Ba$_2$O$_8$Sn$_3$ [C2/m, no. 12] by DFT (r2SCAN) → elastic constant C$_{46}$ -2.7 GPa
LaSe$_2$Sr [P4/mmm, no. 123] by r²SCAN+rVV10 → elastic constant C$_{11}$ 106 GPa, elastic constant C$_{12}$ 63.7 GPa, elastic constant C$_{13}$ 16.1 GPa, elastic constant C$_{33}$ 148 GPa, elastic constant C$_{44}$ 23.0 GPa, elastic constant C$_{66}$ 69.1 GPa